Computed values

titanium tungsten sulfide Ti₂WS₈ (space group Pm), temperature: 300 | Boltzmann equation in r2SCAN+rVV10 | mean lattice thermal conductivity at 300 K by the Boltzmann equation in r2SCAN: 11.54 W/(m K) | lattice thermal conductivity in its worst direction at 300 K by the Boltzmann equation in r2SCAN: 0.64 W/(m K) | ratio of the best direction's lattice thermal conductivity to the worst's at 300 K by the Boltzmann equation in r2SCAN: 30.47 | mean width of the phonons, as a share of their frequency, at 300 K by the Boltzmann equation in r2SCAN: 2.4 % | share of the lattice thermal conductivity that is tunnelling between modes at 300 K by the Boltzmann equation in r2SCAN: 3 %
LaZnPO (space group R-3m), temperature: 300 | Boltzmann equation in r2SCAN | mean lattice thermal conductivity at 300 K by the Boltzmann equation in r2SCAN: 8.70 W/(m K)
cesium copper tin sulfide Cs₂Cu₂SnS₄ (space group C2), temperature: 300 | Boltzmann equation in r2SCAN | mean lattice thermal conductivity at 300 K by the Boltzmann equation in r2SCAN: 0.43 W/(m K) | lattice thermal conductivity in its worst direction at 300 K by the Boltzmann equation in r2SCAN: 0.25 W/(m K) | ratio of the best direction's lattice thermal conductivity to the worst's at 300 K by the Boltzmann equation in r2SCAN: 2.72
Rb₂Ge₂Se₅ (space group C2/c), temperature: 300 | Boltzmann equation in r2SCAN+rVV10 | mean lattice thermal conductivity at 300 K by the Boltzmann equation in r2SCAN: 0.26 W/(m K) | lattice thermal conductivity in its worst direction at 300 K by the Boltzmann equation in r2SCAN: 0.21 W/(m K) | ratio of the best direction's lattice thermal conductivity to the worst's at 300 K by the Boltzmann equation in r2SCAN: 1.51 | mean width of the phonons, as a share of their frequency, in r2SCAN with dispersion forces at 300 K: 5.1 % | share of the lattice thermal conductivity that is tunnelling between modes in r2SCAN with dispersion forces at 300 K: 57 %
strontium iodide SrI₂ (space group Pbcn), temperature: 300 | Boltzmann equation in r2SCAN+rVV10 | mean lattice thermal conductivity at 300 K by the Boltzmann equation in r2SCAN: 0.40 W/(m K)
α-ZrNCl (space group Pmmn) | Boltzmann equation in r2SCAN+rVV10 | mean lattice thermal conductivity at 300 K by the Boltzmann equation in r2SCAN: 11.30 W/(m K)
magnesium nickel fluoride MgNiF₆ (space group P312), temperature: 300 | Boltzmann equation in r2SCAN+U | mean lattice thermal conductivity at 300 K by the Boltzmann equation in r2SCAN: 8.02 W/(m K)